DFT results

Hg2SnSiP4 (I-4) by DFT-r2SCAN -> maximum longitudinal piezoelectric modulus e 0.13 C/m2, effective d33 along the optimum direction 1.3 pC/N, maximum shear piezoelectric response d_shear 5.1 pC/N, abs(dh) 0.0 pC/N, longitudinal piezoelectric g constant maximised over direction 8.2 mV m/N, highest thickness coupling coefficient k_t² 0.1 %
KBa2RhH8 (P-3m1) by DFT-r2SCAN -> electron band mass 1.20 m_0
Cr2WSe5 (P312) by r2SCAN+rVV10 (remark: the magnetic order is undecided) -> net magnetic moment μ 0.75 μB/atom
Ta4NbVC3 (P3m1) by DFT-PBEsol -> wavenumber of the lowest-lying optical phonon at the Brillouin zone centre (negative if imaginary) 58.53 cm⁻¹, phonon-induced electrical resistivity parallel to the basal plane at 300 K 25.58 μΩ·cm, phonon resistivity ρph parallel to c at T = 300 K 27.16 μΩ·cm, total EPC strength λ 0.214, electronic mean free path ℓ at 300 K 13.39 nm
Y2MgFe (P4/mmm) by DFT-r2SCAN -> cohesive energy per atom 3.59 eV/atom, D_calc 4.35 g/cm^3
Ga2GeTe (I-42d) by DFT (LDA) -> volume per atom 25.6 Å3/atom
Rb5AgPoO2 (P4/mmm) by r2SCAN+rVV10 -> effective hole mass parallel to the ab plane 1.9 m_0, m*h,∥c 15 m_0
BaPt4Ga6 (P-6m2) by DFT-r2SCAN -> number of electrons in occupied 4p states per Ga atom 2.1, barycentre of the filled part of the Ga 4p band referenced to the Fermi energy -3.98 eV
CrWCN(11-20) surface (P3m1), 5.6 Å slab by DFT-r2SCAN (remark: doubtful: it includes the strain energy of another functional's geometry) -> E_surf 3.16 J/m^2
HfVB4 (Immm) by DFT-r2SCAN -> average Bader volume of Hf 10.7 Å^3, average Bader volume of V 9.1 Å^3, average Bader volume of B 8.5 Å^3
TaAgGa2 (P4/mmm) by PET-OMat-S (machine-learned potential) -> polycrystalline shear modulus in the Voigt-Reuss-Hill approximation 45.73 GPa, isotropic Young's modulus in the Voigt–Reuss–Hill (VRH) scheme 122.4 GPa, elastic constant C11 162.4 GPa, elastic constant C12 114.9 GPa, elastic constant C13 101.6 GPa, elastic constant C33 172.6 GPa
CrAlGe (Fdd2) by DFT-r2SCAN -> net magnetic moment μ 0.00 μB/atom [observed: CrAlGe (TiSi2 type, orthorhombic, Fddd): saturation moment per atom = 0.138 μB (5 K, Arrott plot)]
Na3VTe4 (R3m), at 3 GPa by DFT-HSE06 -> computed Eg^dir 0.677 eV
RbHB2P2O9 (P2_1/c), at T = 600 K by DFT-r2SCAN -> median mean free path of heat-carrying phonons 0.61 nm, κ-weighted median phonon speed 1.4 km s⁻¹, median heat-carrier lifetime 0.43 ps
BaSrCu4V4O16 (I-42d) by r2SCAN+U -> computed bandgap 2.11 eV
Cd5SSeTe3 (R3m), same cell size and shape as Hg5SSeTe3 by DFT-HSE06 -> computed Eg^dir 0.966 eV